Simulation summary

| crystal | symmetry | system | method | remark | maximum zone-center phonon frequency (no LO-TO splitting) [cm^-1] |
|---|---|---|---|---|---|
| Ba2LuFeO6 | Fm-3m | - | SevenNet-0 (machine-learned potential) | not the ground state; without LO-TO splitting | 525 |
| Al3PAs2 | I-4m2, tetragonal | - | DFT-HSE06 | without LO-TO splitting | 438 |
| BaAgP (barium silver phosphide) | I41md, tetragonal | - | DFT-PBEsol | without LO-TO splitting | 279 |
| TiV2O4 (titanium vanadium oxide) | Fd-3m, cubic | - | r²SCAN+U | without LO-TO splitting | 696 |
| BSi2As | I-42d, tetragonal | - | DFT-PBEsol | without LO-TO splitting | 746 |
| C4F12O5Sb2 | C2/c, monoclinic | - | HSE06+D3(BJ) | without LO-TO splitting | 1716 |
| YInSe2 (yttrium indium selenide) | R3m, rhombohedral | - | r²SCAN+rVV10 | without LO-TO splitting | 201 |
| Co4Al3Ge (cobalt aluminum germanide) | P4/mmm, tetragonal | -1% equibiaxial strain in (001) | DFT-PBEsol | without LO-TO splitting | 398 |
| YRu2GeSi | I4mm, tetragonal | +2% equibiaxial strain in (001) | DFT-PBEsol | without LO-TO splitting | 385 |
| Rb-In-Bi compound Rb2InBi | Cmcm, orthorhombic | - | DFT-r2SCAN | without LO-TO splitting | 113 |
| Ag2AuGaF6 (silver gold gallium fluoride) | C2/m, monoclinic | - | DFT-PBEsol | without LO-TO splitting | 541 |
| Cs3TaS2Se2 | Fmm2, orthorhombic | - | DFT-r2SCAN | without LO-TO splitting | 431 |